At the MACE-MPA-0 (machine-learned potential) level, cubic Cr2TaW [Fm-3m, cubic] shows a volume of the conventional unit cell (Z = 4) of 230.3 Å³.

At the r²SCANh level, triclinic AuO6Tb3 [P-1, triclinic] shows a cell volume (Z = 1) of 136.2 Å³.